{"formula": "ZrNi contact to AlGaAs2(001)", "xc": "r²SCAN", "γ_int [J m-2]": -0.27}
{"formula": "Fm-3m CaO(100) covered by P41212 Ti5Si4(001)", "xc": "r²SCAN+rVV10", "shortest interatomic distance across the interface [Å]": 1.99, "interface dipole Δ [eV]": 2.10}
{"formula": "MgZnSi2N4", "sg": "I-4", "xc": "GGA-PBEsol", "wavenumber of the lowest-lying optical phonon at the Brillouin zone centre (negative if imaginary) [cm-1]": 203.8, "lattice thermal conductivity at room temperature, averaged over x, y and z [W m-1 K-1]": 38.19, "lattice thermal conductivity κ_⊥ (normal to c) at room temperature [W m-1 K-1]": 38.59, "κ_L along the c axis at room temperature [W m-1 K-1]": 37.37, "average κ_L at room temperature (isotopically pure) [W m-1 K-1]": 40.44}
{"formula": "Ti2VAl3(110)", "sg": "Cmmm", "case": "top layer half a plane of Al, then V", "xc": "r²SCAN", "work function Φ [eV]": 4.11}
{"formula": "Ba3CaP2Br2", "sg": "Cm", "xc": "r²SCAN", "net magnetic moment μ [μB per atom]": 0.00}
{"formula": "Na4ZnO3", "sg": "Cc", "xc": "r²SCAN", "effective mass of holes in the b direction [m_e]": 5.7, "m* of holes at 17° from the normal to (100) [m_e]": 6.2}
{"formula": "YMgSn", "sg": "P-62m", "case": "119Sn Mössbauer spectrum", "xc": "r²SCAN", "average Mössbauer isomer shift (IS) referenced to CaSnO3 or SnO2 [mm/s]": 1.77}
{"formula": "C3FN", "sg": "P21/m", "case": "at 3 GPa", "xc": "HSE06+D3", "calculated band gap E_g [eV]": 5.45}
{"formula": "YNi2Rh3", "sg": "P6/mmm", "xc": "r²SCAN", "ε′(633 nm)": -13, "imaginary part of the dielectric function at 633 nm": 26}
{"formula": "Hf2AlGe", "sg": "P21/m", "xc": "r²SCAN", "principal EFG component V_zz at the Al site [×10²¹ V/m²]": -1.52, "EFG asymmetry parameter η at the Al site": 0.85, "magnitude of the Al quadrupole coupling constant [MHz]": 5.40, "highest nuclear quadrupole resonance frequency of aluminum [MHz]": 1.46, "principal EFG component V_zz at the Ge site [×10²¹ V/m²]": 1.81, "EFG asymmetry parameter η at the Ge site": 0.18}
{"formula": "V2O5", "sg": "Pnma", "case": "O_i center", "xc": "r²SCAN+rVV10 with HSE06 band edges", "N_unpaired (q = +4)": 0.00, "N_unpaired (q = +2)": 2, "N_unpaired (q = 0)": 0.00, "N_unpaired (q = -2)": 0.00}
{"formula": "Cu2Ni3Sn2", "sg": "C2/m", "case": "-0.75% biaxial strain in the (001) plane", "xc": "PET-OMat-S (machine-learned potential)", "total energy per atom referenced to zero strain [meV/atom]": 0.745, "average of the two in-plane principal stresses (tension taken as positive) [GPa]": -0.961}